We ran GGA-PBEsol on SnCs2I6 double perovskite and found that its unit cell volume is 1542 Å³, its number of formula units Z is 4 and its volume per atom is 42.83 Å³. When rhombohedral Cr4BaO8 in R-3, #148 is calculated with PBE+U, the unit cell volume (hexagonal axes, 39 atoms) is 521.4 Å³. We ran r²SCAN on orthorhombic Ni2NbTaSi2 in Pmn2_1, #31 and found that its cell volume V is 159.8 Å³ and its number of atoms in the cell is 12. When monoclinic TeO2F2 in P2_1/c, #14 is calculated with r²SCAN, the volume of the conventional unit cell is 129.2 Å³ and the number of formula units Z is 2. When ZrS3 in P21/m is calculated with rev-vdW-DF2, the unit-cell volume (8 atoms) is 165.7 Å³ and the volume per atom is 20.71 Å³. When YSi in P21/m is calculated with GGA-PBEsol, the unit-cell volume is 84.26 Å³ and the number of atoms in the cell is 4. We ran GGA-PBE on B3N2P in Imm2 and found that its cell volume is 93.32 Å³ and its number of atoms in the cell is 12. We ran r2SCAN+SOC on cubic HgSr2Ge in Fm-3m, #225 and found that its volume of the unit cell is 471.9 Å³, its number of atoms in the cell is 16 and its volume per atom is 29.50 Å³. When cubic Mg2Ge is calculated with r2SCAN-L, the volume of the unit cell is 253.8 Å³ and the number of atoms in the cell is 12. We ran GGA-PBEsol on BaCaW2O8 in I-4 and found that its cell volume is 352.4 Å³ and its number of formula units Z is 2. We ran r2SCAN+rVV10 on monoclinic LiAsSe2 in Cc, #9 and found that its unit cell volume (16 atoms) is 350.9 Å³ and its volume per atom is 21.93 Å³. When orthorhombic CrGeO4 in Pmn2_1, #31 is calculated with r2SCAN+U, the cell volume is 225.6 Å³ and the number of atoms in the cell is 24.